First-principles data

1. WMnNi6 (space group P4/mmm, tetragonal): r2SCAN cell volume 91.52 Å³, number of formula units Z 1
2. SnPbGe7Si (space group Cm, monoclinic): PBEsol volume of the unit cell 502.8 Å³, number of formula units Z 2, volume per atom 25.14 Å³
3. KYZrS4 (space group P21/m, monoclinic): r2SCAN+rVV10 conventional cell volume (14 atoms) 386.3 Å³
4. 2H-BaMnO3 (space group P63/mmc): PBE (remark: not the ground state) volume of the conventional unit cell (Z = 2) 141.5 Å³
5. SrAgFeF6 (space group P-31c, trigonal): PBE+U volume of the unit cell 294.5 Å³, number of atoms in the cell 18
6. GaSb (space group P63/mmc): PBE unit cell volume (4 atoms) 98.27 Å³
7. fcc Ir: PBE unit-cell volume 58.03 Å³, number of atoms in the cell 4, volume per atom 14.51 Å³
8. Fe2MoO6 (space group Pm, monoclinic): r2SCAN+U volume of the unit cell (Z = 2) 247.1 Å³